Computed values

RbPS$_{3}$ in Immm, no. 71; hybrid DFT (HSE06); volume of the conventional unit cell: 595.8 Å³; number of atoms in the cell: 20
monoclinic Mg2CoZnCu2 in C2/m; HISS; cell volume (12 atoms): 171.2 Å³
zinc-blende BeSe in F-43m; DFT-PBEsol; cell volume: 135.4 Å³; number of formula units Z: 4; volume per atom: 16.92 Å³
HfTiSe2Te2 in P2/m; DFT (LDA); cell volume V (6 atoms): 146.0 Å³
In$_{3}$GaSe$_{4}$ in Cmmm, no. 65; MACE-MPA-0 (machine-learned potential); unit cell volume: 406.4 Å³; number of formula units Z: 2; volume per atom: 25.40 Å³
wurtzite CdS in P63mc; PET-OMAD-S (machine-learned potential); unit-cell volume: 99.02 Å³; number of formula units Z: 2
Pd$_{3}$Cu$_{4}$ in Fmmm, no. 69; SevenNet-0 (machine-learned potential); unit cell volume (Z = 4): 378.5 Å³
BaTaO$_{2}$N in P4/mmm, no. 123; r²SCAN+rVV10; unit cell volume: 68.50 Å³; number of formula units Z: 1